## AgGaAl₄S₈ (space group P4̄2m)
r²SCAN results
remark: signs depend on the cell's orientation
ionic Pockels tensor component r63^ion: 0.30 pm/V
ionic Pockels tensor component r41^ion: 0.29 pm/V

## K₃Ce₂ScSe₆ (space group C2/m)
HSE results
calculated electronic band gap: 2.8 eV

## SrAg₂MnBr₈ (space group P2/m)
r2SCAN+U+rVV10 results
DOS(E_F): 0.41 per eV per atom

## Cmc2₁ Si₂N₂O (110)/Pbcn BiVO₄ (010) interface
r2SCAN+rVV10 results
work per unit area to separate the interface into two free surfaces: 2.13 J/m^2
shortest film–substrate distance: 1.66 Å
interface dipole Δ: 0.0225 eV

## Sr₂Pd₄AuSn₃ (space group P4̄m2)
r²SCAN results
CIE 1976 lightness: 80
a*: 5
color parameter b*: 10
CIELAB chroma: 11

## Pt₄CuZn₅ (space group P4/mmm)
r²SCAN results
bulk modulus K: 180 GPa

## C₁₆H₆O₁₀Ti₂ (space group I4₁22)
r2SCAN+rVV10 results
mean on-site interatomic force constant (IFC) for Ti: 396 N/m
mean on-site interatomic force constant (IFC) for H: 230 N/m
mean on-site interatomic force constant (IFC) for C: 804 N/m
mean on-site interatomic force constant (IFC) for O: 383 N/m

## KScS₂ (space group P3̄m1)
r²SCAN results
wavenumber of the lowest-lying optical phonon at the Brillouin zone centre (negative if imaginary): 98.96 cm⁻¹
average high-frequency dielectric constant: 5.046
static refractive index n(0) averaged over directions: 2.246
linear birefringence (e-ray index minus o-ray index): -0.351

## AcThZn₂SiAsO₂ (space group P4mm)
HSE results
remark: without spin-orbit coupling
calculated electronic band gap: 0.1 eV

## RbLi₂ScSb₂ (space group P3̄m1)
GGA-PBEsol results
bulk modulus K: 29 GPa

## CaTa₂O₆ (space group C2/m)
HSE06+BSE results
binding energy of the lowest zero-momentum exciton: 1.056 eV
energy of the first bright exciton: 5.241 eV
refractive index n at 589 nm with electron-hole interaction: 2.051

## P6₄22 TaSi₂ (101̄0)/Pm3̄m Ca₃SnO (110) interface
r2SCAN+rVV10 results
shortest film–substrate distance: 2.79 Å
interface dipole Δ: 1.58 eV

## Rb₄GeTcS₆ (space group P1)
HSE results
calculated minimum vertical gap between the valence and conduction bands: 2.02 eV

## Pd (001)/ZnGa₂O₄ (001) (spinel structure) interface
r2SCAN+rVV10 results
remark: this method failed a lab check: a work of adhesion's change between two substrates
reversible work per unit area to separate the interface into two free surfaces: 1.46 J/m^2
work of adhesion (lesser of the work of separation and twice the metal surface energy): 1.46 J/m^2
Young contact angle θ_Y: 108 °

## Y2MnIr3Ge4 (space group P-4m2)
r²SCAN results
worst-axis ρ_0λ: 47.7 ×10⁻¹⁶ Ω m²

## Ra₂CuO₃ (space group Immm)
r2SCAN+U results
calculated electronic band gap: 1.3 eV